| Compound | Space group | Functional | Result |
|---|---|---|---|
| tetragonal YbRu$_{2}$Ge$_{2}$ | I4/mmm | r2SCAN meta-GGA | unit cell volume (Z = 2) 177.1 Å³ |
| tetragonal lithium calcium germanate | I-42m | r2SCAN meta-GGA | conventional cell volume (Z = 2) 173.0 Å³ |
| layered perovskite SRO214 | - | r2SCAN meta-GGA | cell volume V (14 atoms) 192.1 Å³; volume per atom 13.72 Å³ |
| trigonal Li$_{3}$AgLu$_{4}$S$_{8}$ | P-3m1 | optPBE-vdW | conventional cell volume 324.9 Å³; number of formula units Z 1; volume per atom 20.31 Å³ |
| monoclinic KSb$_{2}$ | C2/m | r2SCAN meta-GGA | unit cell volume 466.8 Å³; number of atoms in the cell 12; volume per atom 38.90 Å³ |
| spinel ZnCr2S4 | Fd-3m | rVV10 | unit cell volume 1019 Å³; number of formula units Z 8 |
| Co3Cu | Pmmn | EAM (force field) | volume of the conventional unit cell (8 atoms) 90.22 Å³; volume per atom 11.28 Å³ |
| rhombohedral IrPdPtAgO$_{6}$ | R3 | r2SCAN meta-GGA | volume of the conventional unit cell (hexagonal axes, Z = 3) 350.9 Å³ |
| tetragonal TaMo$_{2}$O$_{6}$ | P4$_{2}$/mnm | r2SCAN meta-GGA | unit cell volume 207.7 Å³; number of atoms in the cell 18 |
| Hf2Rh2AsP | P-4m2 | r2SCAN meta-GGA | cell volume V 107.4 Å³; number of formula units Z 1 |
| hexagonal lanthanum diiodide | P6$_{3}$/mmc | r2SCAN+rVV10 | unit cell volume (Z = 2) 242.9 Å³ |
| siliceous ferrierite (SiO2) | Immm | r2SCAN meta-GGA | cell volume (108 atoms) 2028 Å³ |